Simulation summary

Task: estimate the GGA-PBEsol result for ZrCuAg in I4mm.
Answer: lowest optical phonon at the zone centre (negative if imaginary) 147.4 cm⁻¹

Q: What does PET-MAD-S 1.6 (machine-learned potential) give for Ta5MoN6 in Imm2?
A: The lowest optical phonon at the zone centre (negative if imaginary) is 132.7 cm⁻¹.

Task: estimate the PET-OMAD-S+D3(BJ) (machine-learned potential) result for ZnGa2SnN4 in I-4.
Answer: lowest optical phonon at the zone centre (negative if imaginary) 151.4 cm⁻¹, mean lattice thermal conductivity at 300 K 56.62 W/(m K), lattice thermal conductivity across the c axis at 300 K 57.85 W/(m K), lattice thermal conductivity along the c axis at 300 K 54.16 W/(m K) and mean lattice thermal conductivity at 300 K with a single isotope of each element 63.36 W/(m K)

Q: What does r2SCAN+D3(BJ) give for Sr3Al2As4 in C2/c?
A: The lowest optical phonon at the zone centre (negative if imaginary) is 58.60 cm⁻¹, the mean electronic relative permittivity is 8.013 and the long-wavelength refractive index (mean over directions) is 2.831.